La$_2$KCsO$_4$ (Pm, #6)
functional: r2SCAN
total magnetic moment: 0.00 μB per formula unit

BiCoO(AsO4) (P-1)
functional: r²SCANh
total magnetic moment: 0.00 μB per formula unit

Er3Sb5O12 (I-43m)
functional: r2SCAN
remark: 4f moments left out
total magnetic moment: 0.00 μB per formula unit

Be3CoO4 (I-42m)
functional: r²SCAN+U
total magnetic moment: 0.00 μB per formula unit

MoNbSi$_4$C$_6$ (P3m1, #156)
functional: BLYP
total magnetic moment: 0.00 μB per formula unit

Li4CeTl3 (Im-3m)
functional: PBE
total magnetic moment: 0.00 μB per formula unit

FeMn$_4$Zr$_5$ (P4/mmm, #123)
functional: r2SCAN
total magnetic moment: 11.55 μB per formula unit

YSnP2 (P4/nmm)
functional: PBE
total magnetic moment: 0.00 μB per formula unit